With MACE-MPA-0 (machine-learned potential), we obtain for V4Ru3Co (space group P4/mmm) a cell volume V (8 atoms) of 105.6 Å³ and a volume per atom of 13.20 Å³.
With AM05, we obtain for MgYZn2Pb (space group I-4m2) a unit cell volume of 212.1 Å³, a number of atoms in the cell of 10 and a volume per atom of 21.21 Å³.
Calculations on TiAu5Cd (space group Cm) with DFT (r2SCAN) yield a volume of the unit cell (Z = 2) of 247.2 Å³.
Calculations on CaScTaCu2 (space group I-4m2) with rSCAN yield a unit-cell volume (Z = 2) of 201.8 Å³.
With DFT-PBEsol, we obtain for Ti3Fe4Sn (space group P4/mmm) a unit cell volume (Z = 1) of 103.1 Å³.
With DFT (r2SCAN), we obtain for ThCr2Si2-type SrCo2Si2 a unit cell volume of 165.5 Å³ and a number of formula units Z of 2.
With DFT (r2SCAN), we obtain for ordered Mg0.8Zn0.2Se (space group I-4m2) a volume of the unit cell of 509.2 Å³ and a number of atoms in the cell of 20.
With DFT (LDA), we obtain for MgHgSe2 (space group I-42d) a volume of the conventional unit cell of 420.8 Å³, a number of formula units Z of 4 and a volume per atom of 26.30 Å³.
With DFT (r2SCAN), we obtain for Cd2(CN2)F2 (space group P2/m) a volume of the conventional unit cell of 196.4 Å³ and a number of atoms in the cell of 14.
With r²SCAN+D3(BJ), we obtain for trigonal Te (space group P3221) a cell volume of 102.5 Å³ and a number of atoms in the cell of 3.
With r²SCAN+rVV10, we obtain for Rb2GeTeSe2 (space group C2/m) a unit cell volume of 855.6 Å³ and a number of atoms in the cell of 24.
Calculations on RuCu2Al (space group F-43m) with r²SCAN+rVV10 yield a volume of the conventional unit cell (Z = 4) of 199.1 Å³.
Calculations on Li3BiMg2O6 (space group C2/m) with r²SCAN+rVV10 yield a volume of the unit cell (Z = 2) of 235.9 Å³.
With DFT (r2SCAN), we obtain for CdGa4Te8 (space group P-42m) a cell volume of 441.0 Å³, a number of atoms in the cell of 13 and a volume per atom of 33.92 Å³.
Calculations on rock-salt EuTe with r²SCAN+rVV10 yield a cell volume V (Z = 4) of 275.4 Å³.
With DFT-PBE, we obtain for Ti2Mo5CrN8 (space group P3m1) a cell volume V of 156.6 Å³ and a number of formula units Z of 1.
Calculations on YScO3 (space group R3c) with MACE-MPA-0 (machine-learned potential) yield a volume of the conventional unit cell (hexagonal axes, Z = 6) of 396.3 Å³.
Calculations on Hg4CdS3Se2 (space group R3m) with DFT-PBEsol yield a unit cell volume (hexagonal axes, 30 atoms) of 639.0 Å³ and a volume per atom of 21.30 Å³.
With DFT-PBEsol, we obtain for LaScNi2 (space group Amm2) a cell volume V of 149.4 Å³ and a number of formula units Z of 2.
Calculations on Rb2MnHgF6 (space group Fm-3m) with DFT-PBEsol yield a volume of the conventional unit cell (40 atoms) of 768.6 Å³ and a volume per atom of 19.21 Å³.
Calculations on Fe3Ir (space group Immm) with DFT (r2SCAN) yield a unit cell volume of 101.6 Å³ and a number of atoms in the cell of 8.
Calculations on Sr2ZrNbO6 (space group I4/m) with DFT-PBEsol yield a unit cell volume of 266.0 Å³, a number of atoms in the cell of 20 and a volume per atom of 13.30 Å³.
Calculations on MoRe3Al2B4 (space group Amm2) with hybrid DFT (HSE06) yield a volume of the conventional unit cell (Z = 2) of 207.6 Å³.
Calculations on Ag3NiNbO5 (space group P-1) with r²SCAN+U yield a cell volume V (Z = 4) of 540.8 Å³.